DFT results

HSE06+D3 gives S14 Se10 Te6 W15 [Cm, No. 8] a unit cell volume of 1705 Å³ and a number of atoms in the cell of 90. BEEF-vdW predicts that the zirconium gallium silicide Zr4GaSi [I422, No. 97] has a cell volume (12 atoms) of 239.7 Å³ and a volume per atom of 19.97 Å³. r2SCAN+U predicts that FeRh3O6 [R3] has a volume of the unit cell (hexagonal axes) of 315.3 Å³ and a number of atoms in the cell of 30. PBEsol gives the cadmium mercury zinc telluride CdHg3Zn3Te7 [R3m, No. 160] a unit cell volume (hexagonal axes, 42 atoms) of 1329 Å³. r2SCAN+D3(BJ)-ATM predicts that O2 Rb1 Sb1 [C2/c, No. 15] has a unit cell volume (Z = 4) of 327.9 Å³. PBEsol gives intermetallic LaAu [Cmcm, No. 63] a volume of the conventional unit cell (8 atoms) of 212.6 Å³ and a volume per atom of 26.57 Å³. r2SCAN predicts that the thallium copper tin selenide Tl2Cu2Sn3Se8 [C2/m, No. 12] has a conventional cell volume (30 atoms) of 839.1 Å³. PBEsol gives the mercury zinc oxide HgZn2O3 [Cm, No. 8] a volume of the unit cell (24 atoms) of 324.9 Å³. PBEsol predicts that the zirconium chromium nitride Zr2CrN [P63/mmc, No. 194] (remark: not the ground state) has a unit-cell volume (8 atoms) of 121.0 Å³. r2SCAN predicts that O4 Si1 W1 [I41md, No. 109] has a unit-cell volume of 225.7 Å³, a number of atoms in the cell of 24 and a volume per atom of 9.404 Å³. r2SCAN gives Li3PS4 [I-42m] a cell volume V of 312.6 Å³ and a number of atoms in the cell of 16. r2SCAN gives intermetallic ZrCuAl2 [Cmcm, No. 63] a unit-cell volume (16 atoms) of 259.3 Å³ and a volume per atom of 16.21 Å³. PET-OMAD-S (machine-learned potential) gives the strontium silicide Sr3Si5 [P-62m, No. 189] a cell volume V of 195.4 Å³ and a number of atoms in the cell of 8. vdW-DF3-opt1 predicts that HfTeHBr [R3m] has a cell volume (hexagonal axes, 12 atoms) of 246.1 Å³. PBEsol predicts that intermetallic Ag2Zn3Ga2 [C2/m, No. 12] has a unit cell volume of 219.4 Å³ and a number of formula units Z of 2. r2SCAN predicts that anatase-type zirconium oxide has a unit cell volume (12 atoms) of 172.6 Å³ and a volume per atom of 14.39 Å³. r2SCAN gives Tb3Ni2Sb2As [R3m] a unit cell volume (hexagonal axes, Z = 3) of 527.5 Å³. PBE predicts that orthorhombic palladium monogermanide has a conventional cell volume of 132.3 Å³, a number of formula units Z of 4 and a volume per atom of 16.54 Å³. LDA predicts that CaIrO3 [I4/mcm] has a unit cell volume (20 atoms) of 224.4 Å³. r2SCAN gives B2 S4 Sr1 [P21/c, No. 14] a volume of the conventional unit cell (28 atoms) of 532.0 Å³. LDA gives the indium gallium aluminum sulfide InGa2AlS6 [R3, No. 146] a conventional cell volume (hexagonal axes, 30 atoms) of 547.7 Å³. EAM (force field) predicts that intermetallic FeCo2Ni [Pmm2, No. 25] has a volume of the unit cell (4 atoms) of 44.64 Å³. r2SCAN predicts that MgCu2SiSe3Te [Cm] has a cell volume V of 372.5 Å³ and a number of atoms in the cell of 16. PBEsol gives 4H-GeC [P63mc] a cell volume V (Z = 4) of 94.93 Å³.